First-principles data

Within HSE06, C substituting for N (C_N) in sinoite (disilicon dinitride oxide) is found to have a free-to-bound emission linewidth at 300 K (electron capture in charge state 0) of 0.77 eV. Within r²SCAN+rVV10 with HSE06 band edges, interstitial Te in CuAlTe2 (space group I-42d) is found to have an emission linewidth at 300 K for hole capture by the -1 charge state of 0.40 eV. Within r²SCAN with HSE06 band edges, the Mg vacancy (Vac_Mg) in Mg2VN3 (space group Cmc21) is found to have a free-to-bound emission linewidth at 300 K (electron capture in charge state -1) of 0.51 eV. Interstitial Zn in Zn2TiO4 (space group P4322) was studied in r²SCAN with HSE06 band edges (remark: further charges may be stable), where its emission linewidth at 300 K for hole capture by the +1 charge state equals 0.58 eV.